With DFT (PBEsol), we obtain for trigonal Ca2Au2PSb [P3m1, No. 156] (remark: doubtful) a density of electronic states g(E) within roughly 0.4 eV on either side of the Fermi level of 0.243 states/eV per atom.
Calculations on Eu2VO4 [I4/mmm] with r2SCAN meta-GGA yield a net magnetic moment μ of 0.0 μB per atom.
Calculations on CaCuScTe3 [Cmcm] with HSE06 hybrid DFT yield a theoretical direct band gap of 1.14 eV, a theoretical electronic band gap E_g with SOC included of 0.60 eV and a theoretical min. direct gap (incl. SOC) of 0.91 eV.
Calculations on tetragonal AgCu [I41/amd, No. 141] with r2SCAN+rVV10 (remark: doubtful: it includes the strain energy of another functional's geometry) yield an E_form of 0.1 eV/atom.
With r2SCAN meta-GGA, we obtain for rhombohedral K2Ti(IO3)6 [R-3, No. 148] a ΔE_hull of 0.0 meV per atom, a cohesive energy per atom of 3.31 eV/atom, a density ρ of 4.66 g cm⁻³ and a formation energy per atom including spin-orbit coupling of -0.890 eV/atom. In the lab, it shows a density of 4.69 g/cm³ (calculated from X-ray cell, X-ray diffraction).
Calculations on monoclinic Tl2CuPa2S6 [C2/m, No. 12] with r2SCAN+rVV10 yield a ΔE_hull of 88 meV per atom, a cohesive energy per atom of 4.92 eV/atom, a density ρ of 6.11 g cm⁻³ and a formation energy per atom including spin-orbit coupling of -1.177 eV/atom.
Calculations on tetragonal Ba4Ca3Mg [P4/mmm, No. 123] with r2SCAN meta-GGA yield a shear elastic modulus of 6.4 GPa, a Young's modulus of 16.5 GPa, a Poisson ratio (ν) of 0.28, a density ρ of 2.80 g cm⁻³, a bulk modulus of 12.7 GPa and a universal anisotropic index of 4.0.
Calculations on C24H20AlCl4P [I-4] with r2SCAN+rVV10 yield a C–H nearest-neighbor distance of 1.08 Å, a d_NN(C–C) of 1.39 Å, a C–P nearest-neighbor distance of 1.79 Å and an Al–Cl nearest-neighbor distance of 2.15 Å.
Calculations on rhombohedral Ca2AgOsO6 [R3, No. 146] with r2SCAN meta-GGA yield a Drude plasma energy ħΩ_p of 0.52 eV, a root mean square (RMS) electron velocity on the Fermi surface of 0.66 ×10⁵ m/s, a bulk resistivity × electron mean free path of 131 ×10⁻¹⁶ Ω m², a min. plasma freq. of 0.47 eV, a Drude plasma energy (maximum over directions) of 0.60 eV and a resistivity scaling figure of merit ρλ for the best axis of 108 ×10⁻¹⁶ Ω m².
With r2SCAN+rVV10, we obtain for monoclinic Ba2SnSe2S2 [P21/m, No. 11] (at a temperature of 300 K) a κ_ph ∥ a of 0.67 W/mK, a lattice thermal conductivity along the b axis of 0.62 W/mK and a lattice thermal conductivity along the c axis of 0.81 W/mK.
Calculations on 1L α-In2Se3 (tetrahedral In down) contacted by Ni(100) with r2SCAN+rVV10 (remark: the sheet didn't stay whole) yield a work of adhesion W_adh for rigid separation of 3.786 J/m2, a vertical distance between the monolayer and the surface of 1.73 Å, a work function Φ of the contact of 5.095 eV and an E_vac(with sheet) − E_vac(without sheet) of 0.221 eV.
Calculations on hexagonal RaNiO3 [P63/mmc, No. 194] (temperature: 300) with Boltzmann equation in r2SCAN yield a direction-averaged lattice contribution to the thermal conductivity at 300 K from Boltzmann transport theory at the r2SCAN level of 21.49 W/mK, a lattice thermal conductivity along the least conductive direction at 300 K (r2SCAN) of 3.14 W/mK, a maximum-to-minimum directional phonon thermal conductivity ratio at 300 K from the r²SCAN functional of 18.5, a mean relative phonon linewidth at 300 K (r2SCAN) of 1.2 % and an off-diagonal share of the lattice thermal conductivity at 300 K from r2SCAN Boltzmann transport of 0.83 %.
With r2SCAN+rVV10, we obtain for a Ca2Nb2O7(110) (Fd-3m)/PbS(110) (Fm-3m) stack an ideal work of separation (W_sep) of 0.52 J/m2, a minimum distance across the interface d_min of 2.24 Å and an interface dipole barrier of -0.99 eV.
With r2SCAN meta-GGA, we obtain for a neutral Ca vacancy in CaC2 [I4/mmm] (Ca-rich) an E_f of 4.3 eV.
Calculations on an Ag-for-Cu substitution in hexagonal HfCu2 [P6/mmm, No. 191] (1/24 substitution) with vdW-DF2 yield a density of electronic states g(E) within roughly 0.4 eV on either side of the Fermi level of 0.551 states/eV per atom.
With r2SCAN + spin-orbit coupling, we obtain for C14H11N5 [P-1] a VB spin splitting of 0.00 meV, a spin-splitting parameter α of the valence band of 0.00 eV Å, a SOC-induced conduction-band spin splitting of 0.00 meV and a conduction band spin splitting parameter α_c of 0.00 eV Å.
Calculations on GeTe2 [I4/mcm] with rMS-RPBEl yield a mean atomic volume of 27 Å³ per atom.
With BLYP, we obtain for cubic VCo2Al [Fm-3m, No. 225] (remark: doubtful: it includes the strain energy of another functional's geometry) an E_form of -0.4 eV/atom.
Calculations on a (10-11) slab of ternary skutterudite Rh2Ge3Se3 with r2SCAN meta-GGA yield a workfunction of 4.8 eV.
Calculations on orthorhombic Ti2BC [Pmma, No. 51] with r2SCAN meta-GGA yield a density ρ of 4.63 g cm⁻³, an energy relative to competing phases of 47 meV per atom, a cohesive energy per atom of 6.72 eV/atom and a D(E_F) of 0.34 per eV per atom.
Calculations on a dilute Si solute in La2Ni2In [Pbam] with r2SCAN meta-GGA (remark: it replaces Ni; with a chemical potential of -0.35 eV for the replaced atom) yield a solution energy relative to the elemental solute of -1.22 eV.
Calculations on rhombohedral Ca3Ni7B2 [R-3m, No. 166] with r2SCAN with the coupling to phonons yield a r2SCAN Sommerfeld coefficient of 6.70 mJ/(mol K²).
With r2SCAN+U, we obtain for KLaMnWO6 [P21] an E_form of -2.7 eV/atom.
With r2SCAN meta-GGA, we obtain for a (010) slab of orthorhombic rubidium chromate [Pnma, No. 62] (terminated by O over Rb2CrO2) a surface formation energy of 0.3 J/m2.